Calculated properties

vdW-DF-cx predicts that ZnPt2Sc in I4/mmm has a unit cell volume (Z = 2) of 123.8 Å³.
r²SCAN gives Ru2VTa in Fm-3m a volume of the unit cell (Z = 4) of 237.1 Å³.
r²SCAN gives Al2IrFe in P4/mmm a volume of the conventional unit cell of 52.36 Å³ and a number of atoms in the cell of 4.
r2SCAN+rVV10 predicts that spinel CdAl2S4 in Fd-3m has a unit cell volume (56 atoms) of 1082 Å³.
GGA-PBEsol predicts that ZnAu2SiSeTe3 in P1 has a unit cell volume of 448.5 Å³, a number of atoms in the cell of 16 and a volume per atom of 28.03 Å³.
rev-vdW-DF2 predicts that MoWS2Se2 in Pm has a unit cell volume (6 atoms) of 115.2 Å³.
r2SCAN+rVV10 gives WBSe in R-3m a volume of the conventional unit cell (hexagonal axes) of 258.1 Å³ and a number of formula units Z of 6.
r²SCAN predicts that LaSb2O4Br in P4/mmm has a volume of the unit cell (8 atoms) of 139.3 Å³.
CHGNet 0.3.0+D3(BJ) (machine-learned potential) predicts that SnTiSr2O6 in P4/mmm has a cell volume (10 atoms) of 128.4 Å³.
PET-OMat-S (machine-learned potential) predicts that RuRhAg2 in P4/mmm has a unit-cell volume (Z = 1) of 65.05 Å³.
PBEsol+D3(BJ)-ATM gives Na2KP in Pmmn (remark: doubtful: it relaxed to a cell whose proportions differ from the given one's by over 8%) a unit cell volume (Z = 2) of 201.3 Å³.
LDA predicts that Ca2HgI4 in R-3m has a volume of the unit cell (hexagonal axes, Z = 3) of 781.2 Å³.
r²SCAN gives Ga12PdU4 in Im-3m a conventional cell volume (Z = 2) of 639.5 Å³.
r²SCAN gives Al4Au7Y3 in C2/m a unit cell volume of 543.2 Å³, a number of atoms in the cell of 28 and a volume per atom of 19.40 Å³.
PET-OMAD-S (machine-learned potential) predicts that PbGeSi4 in Imm2 has a unit cell volume of 278.2 Å³, a number of formula units Z of 2 and a volume per atom of 23.18 Å³.
r²SCAN gives WSi in Amm2 a volume of the unit cell of 59.34 Å³ and a number of formula units Z of 2.
GGA-PBE gives cubic PdSe2 a cell volume V (Z = 4) of 246.2 Å³ and a volume per atom of 20.52 Å³.
GGA-PBE gives Sb3As in R-3m a conventional cell volume (hexagonal axes, 24 atoms) of 714.4 Å³ and a volume per atom of 29.77 Å³.
PET-OMat-S (machine-learned potential) gives Hg2Pb3S4Se in R3m a conventional cell volume (hexagonal axes, 30 atoms) of 762.7 Å³.
GGA-PBEsol predicts that NbHfSi in Pnma has a volume of the unit cell of 207.2 Å³ and a number of atoms in the cell of 12.
r²SCAN predicts that Al8Ag7LiS16 in I-4 has a cell volume (64 atoms) of 1346 Å³.
GGA-PBEsol gives Sr8TeSe5 in C2/m a cell volume of 964.5 Å³, a number of formula units Z of 2 and a volume per atom of 34.45 Å³.
GGA-PBEsol predicts that Zn3SSe2 in P3m1 has a unit cell volume of 127.9 Å³ and a number of formula units Z of 1.
r²SCAN gives YLi5S4 in P2_1/m a volume of the unit cell of 364.2 Å³ and a number of atoms in the cell of 20.
r²SCAN predicts that Al2Ga2In3P7 in R3m has a cell volume V (hexagonal axes) of 949.8 Å³ and a number of atoms in the cell of 42.
r2SCAN+U gives PtFeLi3O5 in C2/m a volume of the conventional unit cell of 372.0 Å³ and a number of atoms in the cell of 40.
AM05 gives AgNbMoAl in P4mm a cell volume (4 atoms) of 66.28 Å³.
r2SCAN+rVV10 predicts that Hf4BN2 in Cmcm has a unit cell volume (Z = 4) of 378.0 Å³.
r²SCAN gives TiBaO3 in C2 a cell volume (40 atoms) of 543.2 Å³.
r²SCAN predicts that PdRh3Mg4 in I4/mmm has a cell volume (16 atoms) of 238.7 Å³ and a volume per atom of 14.92 Å³.
HSE gives SnZn2SiSb3P in P1 a cell volume of 217.2 Å³ and a number of formula units Z of 1.
HSE gives SrTa2O6 in Pnma a conventional cell volume (36 atoms) of 474.1 Å³ and a volume per atom of 13.17 Å³.